{"compound": "BaNi2Ga5", "space_group": "Immm", "method": "r2SCAN", "energy above the convex hull [meV atom⁻¹]": 29, "energy of cohesion [eV/atom]": 3.65, "density of states at the Fermi level [per eV per atom]": 0.28, "γ_band [mJ/(mol K²)]": 5.28, "theoretical density [g/cm^3]": 6.89}
{"compound": "Rh5Pd2Pt5", "space_group": "C2/m", "method": "r2SCAN", "energy above the convex hull [meV atom⁻¹]": 33, "energy of cohesion [eV/atom]": 5.31, "density of states at the Fermi level [per eV per atom]": 1.38, "γ_band [mJ/(mol K²)]": 39.0, "theoretical density [g/cm^3]": 16.06, "formation enthalpy with spin-orbit coupling [eV/atom]": -0.001}
{"compound": "Y3NiAl3", "space_group": "C2/m", "method": "r2SCAN", "energy above the convex hull [meV atom⁻¹]": 46, "energy of cohesion [eV/atom]": 4.46, "density of states at the Fermi level [per eV per atom]": 0.70, "γ_band [mJ/(mol K²)]": 11.55, "theoretical density [g/cm^3]": 4.33}
{"compound": "Zr4Pt2In5", "space_group": "P2/m", "method": "r2SCAN", "energy above the convex hull [meV atom⁻¹]": 47, "energy of cohesion [eV/atom]": 4.85, "density of states at the Fermi level [per eV per atom]": 0.47, "γ_band [mJ/(mol K²)]": 12.1, "theoretical density [g/cm^3]": 9.38, "formation enthalpy with spin-orbit coupling [eV/atom]": -0.654}